Calculated properties

Within PBEsol, ZnMgS2 (Pna21) (+0.5% biaxial strain in the (001) plane) is found to have a lowest optical phonon at the zone centre (negative if imaginary) of 71.22 cm⁻¹, a mean electronic relative permittivity of 4.983 and a long-wavelength refractive index (mean over directions) of 2.232. Within r2SCAN, HfTi3Ga4 (Pmma) is found to have a net moment of 0.00 μB per atom. P vacancy in zinc-blende InP (F-43m) was studied in r2SCAN+rVV10 with HSE06 band edges (remark: further charges may be stable), where its emission width at 300 K (hole capture at charge -1) equals 0.34 eV. A defect pair of a Cl dopant on an O site and a Si dopant on a Zr site in monoclinic zirconia (P21/c) was studied in HSE06 (remark: Cl_O–Si_Zr(+5) can rearrange into a lower defect; Cl_O–Si_Zr(+5) may not be converged; the host may rearrange around Cl_O–Si_Zr(+3); the host may rearrange around Cl_O–Si_Zr(+5)), where its transition level below conduction band (+5/+3) equals 4.96 eV. NiCoTiHf (F-43m) was studied in r2SCAN, where its net moment equals 0.01 μB per atom. Within HSE06+BSE, Zr3GeO8 (I-42m) (+2% biaxial strain in the (110) plane) is found to have a binding energy of the lowest direct exciton of 0.612 eV, an energy of the lowest bright exciton of 5.392 eV and a refractive index at 589 nm with excitons of 2.238. WBa3P4 (Pbca) was studied in r2SCAN+rVV10, where its field gradient Vzz (W) equals 3.74 ×10²¹ V/m² and its field gradient's asymmetry (W) equals 0.49. BiBaLiCl6 (P312) was studied in r2SCAN with spin–orbit coupling, where its valence spin splitting equals 11 meV and its conduction spin splitting equals 270 meV. Sn2Zn2SeTe3 (P3m1) was studied in HSE06, where its calculated band gap equals 0.96 eV. Within r2SCAN+U, CaLaFeTiO6 (Pc) is found to have an energy of formation of -3.14 eV per atom. Within r2SCAN with HSE06 band edges, Sn on Si's site in Cd2SnSiP4 (I-4) (in the growth that favours it most) is found to have a formation energy with Fermi level at valence band top (charge +2) of 0.70 eV, a formation energy with Fermi level at valence band top (charge +1) of 0.41 eV and a formation energy with Fermi level at valence band top (charge 0) of 0.19 eV. Within r2SCAN, PtSi2 (Pnnm) is found to have an energy of formation of -0.42 eV per atom. PtCsRbC2 (P3m1) was studied in LDA, where its hole mass (harmonic mean over directions) equals 0.335 m_e. Within PBEsol, BeLi2SiSe4 (I-4) is found to have a lowest optical phonon at the zone centre (negative if imaginary) of 73.60 cm⁻¹, a mean electronic relative permittivity of 5.617, a long-wavelength refractive index (mean over directions) of 2.370 and a birefringence (extraordinary less ordinary index) of 0.062. Within r2SCAN, SrAcGa3 (Cmcm) is found to have a mean Bader basin volume (Sr) of 23.1 Å³, a mean Bader basin volume (Ac) of 28.2 Å³ and a mean Bader basin volume (Ga) of 29.7 Å³. Within r2SCAN, MoNb4Si3C8 (P3m1) is found to have an energy of formation of 0.05 eV per atom. Within r2SCAN, Mg5Pt4Ge (P4/mmm) (remark: elastically unstable) is found to have an elastic constant (C11) of 93.4 GPa, an elastic constant (C12) of 140 GPa, an elastic constant (C13) of 93.3 GPa, an elastic constant (C33) of 133 GPa, an elastic constant (C44) of 67.5 GPa and an elastic constant (C66) of 73.8 GPa. HfSr4O6 (R-3c) was studied in r2SCAN shifted to the HSE06 gap, where its refractive index at long wavelengths equals 1.88, its electronic permittivity equals 3.55, its refractive index at 589 nm equals 1.92, its birefringence at long wavelengths equals 0.035, its birefringence at 589 nm equals 0.038 and its Abbe number equals 39. Fe5Sr4BaO15 (P4/mmm) was studied in r2SCAN+U, where its rms displacement at 298 K (Ba, c) equals 0.066 Å, its rms displacement at 298 K (Ba, perpendicular to c) equals 0.063 Å, its rms displacement at 298 K (Sr, c) equals 0.075 Å, its rms displacement at 298 K (Sr, perpendicular to c) equals 0.077 Å, its rms displacement at 298 K (Fe, c) equals 0.057 Å and its rms displacement at 298 K (Fe, perpendicular to c) equals 0.057 Å. SrCo2P2O8 (P-1) was studied in r2SCAN+U, where its elastic constant (C24) equals -2.5 GPa, its elastic constant (C25) equals 10.5 GPa, its elastic constant (C26) equals 5.9 GPa, its elastic constant (C34) equals 5.8 GPa, its elastic constant (C35) equals 12.0 GPa and its elastic constant (C36) equals 3.9 GPa. Within r2SCAN, MnLa4OS6 (P63mc) is found to have a net moment of 0.00 μB per atom. CaAuBi (F-43m) was studied in r2SCAN, where its phonon energy below which half of the resistivity at 77 K lies equals 11 meV. Ga2In3Ni4 (C2/m) was studied in r2SCAN, where its width of hyperbolic range equals 0.00 eV and its mean interband ε2 from 800 to 2500 nm equals 39. sulvanite-type copper vanadium selenide was studied in HSE06, where its electronic permittivity equals 6.67, its refractive index equals 2.58, its birefringence equals 0.000, its reflectance below the gap equals 0.195 and its electronic polarisability equals 27.2 Å³ per formula unit. SnInMg6 (P4/mmm) was studied in r2SCAN, where its bulk modulus equals 46 GPa. Within r2SCAN, Hg3Rh5Fe2Mn2 (P4/mmm) is found to have a density of 11.04 g/cm³, an energy above competing phases of 122 meV/atom, a cohesive energy of 3.84 eV/atom and a states at Fermi level of 0.43 per eV per atom. Sn3MnLi2O8 (R-3m) was studied in r2SCAN+U shifted to the HSE06 gap, where its refractive index at 589 nm (across c) equals 1.88 and its refractive index at 589 nm (along c) equals 1.85. Al6Ni4PtIr (I4mm) was studied in r2SCAN, where its density equals 8.638 g/cm³, its mean distance to the nearest neighbour equals 2.516 Å, its lattice constant a equals 4.109 Å, its lattice constant c equals 17.85 Å and its mean distance from the Pt site to its 8 nearest neighbours equals 2.573 Å. Within r2SCAN, manganese(II) hexacyanoruthenate(II) (P-31m) (at 300 K) is found to have a frequency below which heat is carried (50%) of 56 cm-1 and a frequency below which heat is carried (90%) of 139 cm-1. BaZr(IO3)6 (P-1) was studied in r2SCAN, where its electrons per atom (filled shells, O 2p) equals 4.9 and its band centre from the valence band top (filled shells, O 2p) equals -2.11 eV. PdMgCsF5 (Imma) was studied in HSE06, where its calculated least direct gap equals 3.13 eV and its calculated band gap with spin-orbit coupling equals 3.11 eV. Rh6InGa5 (Cmmm) was studied in r2SCAN, where its colour CIELAB (L*) equals 74, its colour CIELAB (a*) equals -4, its colour CIELAB (b*) equals 0.00 and its colour CIELAB (C*) equals 4.